First-principles data

Sr2FeMoSe6 (Fm-3m, cubic); AM05; net spin moment: 0.47 μB per atom
Y2RuO4F (I4/m, tetragonal); DFT-r2SCAN; formation energy per atom: -3.05 eV atom⁻¹
Cs3La2TbS6 (C2/m, monoclinic); r2SCAN+rVV10; hole effective mass along the a axis: 1.2 m0; hole effective mass along b: 1.2 m0; hole effective mass m_h* normal to the (001) plane: 3.2 m0
Hf4Ir2In5 (P2/m); DFT-r2SCAN; ε_2^inter(3 eV): 16; ε_2^inter(5 eV): 12